crystal, symmetry, system, theory, remark, result
ordered Zr0.875Ti0.125Si, Cm, -, PBEsol, -, formation enthalpy -1.0 eV atom⁻¹
Bi2Se2IBr, Pm, -, HSE06+D3, -, calculated E_g^dir 2.229 eV
Ga4SnO7, Pmn2_1, T/K = 300, r2SCAN, -, phonon frequency at 50% of cumulative κ_lat (grain size 100 nm) 51 cm-1; phonon frequency at 90% of cumulative κ_lat (grain size 100 nm) 232 cm-1
alpha-trimagnesium dibismuthide, P-3m1, holes, r²SCAN + SOC, "The undoped crystal's own electrons and holes change the coefficient by 10 μV/K or more up to 10²⁰ per cm³ at 300 K, up to 10²⁰ at 600 K and up to 10²⁰ at 900 K, and the second set's often at heavier doping and lower temperature too. Those values, of which some even have their sign reversed, hang on the overlap, and on giving electrons and holes the same relaxation time. r2SCAN can close a real gap. HSE06 gives these bands no gap", absolute Seebeck coefficient S(T = 300 K) at doping level N = 1e+18 cm⁻³ -49 μV K⁻¹; absolute Seebeck coefficient S(T = 300 K) at doping level N = 1e+19 cm⁻³ -47 μV K⁻¹; absolute Seebeck coefficient S(T = 300 K) at doping level N = 1e+20 cm⁻³ -17 μV K⁻¹; absolute Seebeck coefficient S(T = 300 K) at doping level N = 1e+21 cm⁻³ 24 μV K⁻¹